Computed values

According to rVV10, Te₅Se (No. 5) has a unit-cell volume (Z = 2) of 408.6 Å³ and a volume per atom of 34.05 Å³.
According to PET-OMat-S (machine-learned potential), In₂GaN₃ (No. 156) has a unit-cell volume of 87.90 Å³ and a number of formula units Z of 1.
At the r2SCAN level, Fe₆CoSi (No. 160) shows a unit-cell volume (hexagonal axes) of 272.2 Å³, a number of atoms in the cell of 24 and a volume per atom of 11.34 Å³.
At the SevenNet-l3i5 (machine-learned potential) level, BaLaAlO₄ (No. 107) (remark: doubtful: it relaxed to a cell whose proportions differ from the given one's by over 8%) shows a unit-cell volume of 199.4 Å³ and a number of formula units Z of 2.